First-principles data

| Compound | Space group | System | Method | Remark | Result |
|---|---|---|---|---|---|
| Ni4GeSi3 | P21/m | dilute Se solute | DFT (r2SCAN) | it replaces Ge | enthalpy of solution at saturation 1.51 eV; solute misfit volume 3.1 Å³ per solute atom |
| Ga1 Ge1 Mn1 | P4/nmm | isolated Ta solute atom | DFT (r2SCAN) | it replaces Mn | enthalpy of solution at saturation 0.11 eV; solute misfit volume 5.4 Å³ per solute atom; impurity magnetic moment 0.2 μB |
| B2 ScAl | Pm-3m | dilute Si solute | DFT (r2SCAN) | it replaces Al | enthalpy of solution at saturation 1.10 eV; solute misfit volume -2.8 Å³ per solute atom |
| Ge1 In4 La3 | I4/mcm | isolated Au solute atom | DFT (r2SCAN) | it replaces Ge | enthalpy of solution at saturation 0.02 eV; solute misfit volume 5.0 Å³ per solute atom |
| delta-dinickel silicide | - | isolated Au solute atom | DFT (r2SCAN) | it replaces Si | enthalpy of solution at saturation 1.05 eV; solute misfit volume 7.8 Å³ per solute atom |
| hexagonal Sb2Te | P-3m1 | dilute Mn solute | r²SCAN+rVV10 | it replaces Sb | enthalpy of solution at saturation -0.12 eV; solute misfit volume -12.6 Å³ per solute atom; impurity magnetic moment 4.4 μB |
| Ta2Ni21B6 | Fm-3m | dilute S solute | DFT (r2SCAN) | it replaces Ta | enthalpy of solution at saturation 0.78 eV; solute misfit volume -2.2 Å³ per solute atom |
| WFe2 | P63/mmc | dilute Sn solute | DFT (r2SCAN) | it replaces W | enthalpy of solution at saturation 0.21 eV; solute misfit volume 3.8 Å³ per solute atom |
| Ti₅Si₃ (pentatitanium trisilicide) | P6₃/mcm | isolated As solute atom | DFT (r2SCAN) | it replaces Si | enthalpy of solution at saturation -0.04 eV; solute misfit volume 0.7 Å³ per solute atom |
| D03 TaW₃ | - | isolated Mn solute atom | DFT (r2SCAN) | it replaces W | enthalpy of solution at saturation 0.75 eV; solute misfit volume -4.2 Å³ per solute atom |
| CaRuO3 | Pnma | dilute Mn solute | DFT (r2SCAN) | it replaces Ru | enthalpy of solution at saturation 0.04 eV; solute misfit volume -2.1 Å³ per solute atom; impurity magnetic moment -3.1 μB |
| rock-salt niobium mononitride | - | isolated Cu solute atom | DFT (r2SCAN) | it replaces Nb | enthalpy of solution at saturation 1.50 eV; solute misfit volume -2.1 Å³ per solute atom |
| B1 hafnium mononitride | - | isolated Sb solute atom | DFT (r2SCAN) | it replaces Hf | enthalpy of solution at saturation 6.57 eV; solute misfit volume 6.4 Å³ per solute atom |
| L10-ordered MnGa | - | isolated Ru solute atom | DFT (r2SCAN) | it replaces Mn | enthalpy of solution at saturation 0.44 eV; solute misfit volume -0.5 Å³ per solute atom; impurity magnetic moment 0.7 μB |
| BaNb7O9 | P4/mmm | dilute Al solute | DFT (r2SCAN) | it replaces Nb | enthalpy of solution at saturation 1.67 eV; solute misfit volume -5.3 Å³ per solute atom |
| Mo15S19 | P63/m | dilute Al solute | DFT (r2SCAN) | it replaces S | enthalpy of solution at saturation 1.25 eV; solute misfit volume -7.2 Å³ per solute atom |
| NiSi (nickel monosilicide) | Pmmn | isolated Sb solute atom | DFT (r2SCAN) | it replaces Si | enthalpy of solution at saturation 2.21 eV; solute misfit volume 11.1 Å³ per solute atom |